Calculated properties

formula & space group & case & theory & result & experiment \\
\hline
orthorhombic In4LaSr & Imm2, no. 44 & - & r²SCAN & distance to the convex hull 39 meV per atom; cohesive energy (E_coh) 3.16 eV per atom; density of states at the Fermi level 0.55 per eV per atom; bare electronic specific heat coefficient γ 7.80 mJ/(mol K²); density ρ 6.52 g cm⁻³ & - \\
rhombohedral CuCo3Mo3 & R3m, no. 160 & under an applied pressure of 8 GPa & PBEsol+DMFT & Sommerfeld constant 26.775 mJ/(mol K²) & - \\
hexagonal Ge3Sb2O9 & P63/m, no. 176 & - & r2SCAN+rVV10, harmonic, at constant volume & harmonic heat capacity CV at 298 K (r2SCAN) 259 J/(mol K) & - \\
hexagonal Pd2Ge & - & - & r²SCAN & distance to the convex hull 0.0 meV per atom; cohesive energy (E_coh) 4.55 eV per atom; density of states at the Fermi level 0.21 per eV per atom; bare electronic specific heat coefficient γ 1.50 mJ/(mol K²); density ρ 10.5 g cm⁻³ & density 10.69 g/cm³ (Fe2P type, X-ray density) \\
tetragonal Al2ZnTa & I4/mmm, no. 139 & - & r²SCAN & distance to the convex hull 88 meV per atom; cohesive energy (E_coh) 4.38 eV per atom; density of states at the Fermi level 0.36 per eV per atom; bare electronic specific heat coefficient γ 3.44 mJ/(mol K²); density ρ 7.99 g cm⁻³; SOC-corrected formation energy -0.224 eV per atom & - \\
trigonal Ni7Fe2 & P-31m, no. 162 & - & r²SCAN & distance to the convex hull 79 meV per atom; cohesive energy (E_coh) 4.69 eV per atom; density of states at the Fermi level 0.78 per eV per atom; bare electronic specific heat coefficient γ 16.65 mJ/(mol K²); density ρ 8.91 g cm⁻³ & - \\
tetragonal VNb4C4 & I4/m, no. 87 & - & PBEsol+DMFT & Sommerfeld constant 11.511 mJ/(mol K²) & - \\
RhSn2 & I4/mcm & - & PBEsol+DMFT & Sommerfeld constant 2.898 mJ/(mol K²) & - \\
orthorhombic GaTa4C2 & Cmcm, no. 63 & - & r2SCAN, harmonic, at constant volume & harmonic heat capacity CV at 298 K (r2SCAN) 143.5 J/(mol K) & - \\
monoclinic Sn2Ag7Mg2 & C2/m, no. 12 & - & r²SCAN & distance to the convex hull 74 meV per atom; cohesive energy (E_coh) 2.75 eV per atom; density of states at the Fermi level 0.26 per eV per atom; bare electronic specific heat coefficient γ 6.8 mJ/(mol K²); density ρ 8.04 g cm⁻³; SOC-corrected formation energy -0.021 eV per atom & - \\
tetragonal MnNbSi & P4/nmm, no. 129 & - & r²SCAN & distance to the convex hull 43 meV per atom; cohesive energy (E_coh) 5.34 eV per atom; density of states at the Fermi level 0.49 per eV per atom; bare electronic specific heat coefficient γ 3.48 mJ/(mol K²); density ρ 6.87 g cm⁻³ & - \\
tetragonal GaPd4Ba2As3 & P-4m2, no. 115 & - & r²SCAN & distance to the convex hull 74 meV per atom; cohesive energy (E_coh) 4.01 eV per atom; density of states at the Fermi level 0.61 per eV per atom; bare electronic specific heat coefficient γ 14.5 mJ/(mol K²); density ρ 7.84 g cm⁻³ & - \\